Simulation summary

1. Mn$_{2}$FeCo$_{2}$IrAl$_{2}$ in P$\bar{4}$m2: DFT (r2SCAN) μ_0M_s 0.82 T, P(E$_{F}$) 95 %
2. Ti$_{2}$Zn in Cmcm: DFT (r2SCAN) μ_0M_s 0.15 T, P(E$_{F}$) 7 %
3. SnV4Te8 in F-43m: r2SCAN+rVV10 μ_0M_s 0.25 T, P(E$_{F}$) 87 %
4. Rb$_{2}$PaNpTe$_{4}$ in P2/m: r2SCAN+rVV10 μ_0M_s 0.23 T, P(E$_{F}$) 100 %
5. MgVO(PO4) in P-1: r2SCAN+U μ_0M_s 0.26 T
6. Y$_{4}$SnSbN in Cmcm: r2SCAN+rVV10 μ_0M_s 0.10 T, P(E$_{F}$) 22 %
7. Mg$_{4}$NiO$_{5}$ in C2/m: r2SCAN+U μ_0M_s 0.25 T
8. CoPa$_{2}$S$_{6}$ in P2$_{1}$/c: DFT (r2SCAN) μ_0M_s 0.066 T
9. Eu$_{3}$Ga$_{2}$P$_{4}$ in C2/c: DFT (r2SCAN) μ_0M_s 1.16 T, P(E$_{F}$) 100 %
10. Am6Mg7H26 in C2/m: DFT (r2SCAN) μ_0M_s 1.13 T
11. Ca$_{3}$MnP$_{3}$ in Imm2: DFT (r2SCAN) μ_0M_s 0.29 T, P(E$_{F}$) 100 %
12. pyrochlore In$_{2}$Ir$_{2}$O$_{7}$: DFT (r2SCAN) μ_0M_s 0.19 T, P(E$_{F}$) -100 %
13. Ba$_{3}$Sr$_{3}$Ca$_{8}$ in C2/m: DFT (r2SCAN) μ_0M_s 0.013 T
14. Pt$_{2}$GaCrO$_{8}$ in Cmmm: DFT (r2SCAN) μ_0M_s 0.11 T, P(E$_{F}$) 66 %
15. Eu$_{3}$P$_{3}$N$_{7}$ in P2/c: DFT (r2SCAN) μ_0M_s 1.42 T
16. Co$_{4}$Ni$_{3}$Pd in C2/m: DFT (r2SCAN) μ_0M_s 1.30 T, P(E$_{F}$) -71 %
17. Mn5O9F in P1: r2SCAN+U+rVV10 μ_0M_s 1.16 T
18. Mn3NiP2 in Pmc21: DFT (r2SCAN) μ_0M_s 0.77 T, P(E$_{F}$) 65 %
19. Rb$_{3}$CeV$_{2}$O$_{8}$ in P$\bar{3}$m1: r2SCAN+U μ_0M_s 0.045 T
20. Ba$_{4}$Rh in Cmce: r2SCAN+rVV10 μ_0M_s 0.020 T, P(E$_{F}$) 0.0 %
21. Ta$_{2}$MoTe$_{2}$S$_{4}$ in P3m1: r2SCAN+rVV10 μ_0M_s 0.076 T, P(E$_{F}$) -41 %
22. Rb$_{2}$KVCl$_{6}$ in C2/m: r2SCAN+U+rVV10 μ_0M_s 0.081 T
23. Al2V2O7 in C2/c: r2SCAN+U μ_0M_s 0.19 T
24. Ca5MnCl12 in C2/m: r2SCAN+U+rVV10 μ_0M_s 0.12 T